Computed values

NaLiAl2S4 in Pc
functional: r²SCANh
total magnetization per formula unit: 0.00 Bohr magnetons

NaLi3Mn2F12 in P-3
functional: r2SCAN
remark: another spin order may be lower
total magnetization per formula unit: 5.99 Bohr magnetons

B8 FeO in P6_3/mmc
functional: PBE
remark: not the ground state
total magnetization per formula unit: 4.00 Bohr magnetons

marcasite-type FeSe2
functional: r²SCAN+rVV10
total magnetization per formula unit: 0.00 Bohr magnetons

Na2Ta6C7 in P-3m1
functional: r2SCAN
total magnetization per formula unit: 0.00 Bohr magnetons

CsRb3O2 in R-3m
functional: r2SCAN
total magnetization per formula unit: 0.00 Bohr magnetons

Ni2FeTe2 in P21/m
functional: r2SCAN
total magnetization per formula unit: 0.00 Bohr magnetons

MnFeCo3Pd3 in Pmmm
functional: LDA
remark: another spin order may be lower
total magnetization per formula unit: 10.17 Bohr magnetons

CrGeO4 in Cm
functional: r²SCAN+U
total magnetization per formula unit: 2.00 Bohr magnetons

V11Co3 in P6/mmm
functional: r2SCAN
remark: the magnetic order is undecided
total magnetization per formula unit: 1.15 Bohr magnetons

La8V7WO32 in P1
functional: HSE06
remark: the magnetic order is undecided
total magnetization per formula unit: 1.00 Bohr magnetons

YbPuSi2O7 in C2
functional: r²SCAN+U
total magnetization per formula unit: 0.00 Bohr magnetons